Simulation summary

RhPtAu2 (P4mm); r2SCAN; shear modulus G: 50.2 GPa; Young's modulus: 138 GPa; Poisson's ratio: 0.38; crystal density: 17.9 g/cm3; hydrostatic bulk modulus: 192 GPa; A^U: 0.46
hexagonal MoN2V (No. 194); r2SCAN; shear modulus G: 169 GPa; Young's modulus: 425 GPa
hexagonal Br3Cr (No. 193); r²SCAN+U+rVV10; shear modulus G: 7 GPa; Young's modulus: 19 GPa
hexagonal ScTe (No. 194); r²SCAN+rVV10; shear modulus G: 35 GPa; Young's modulus: 91 GPa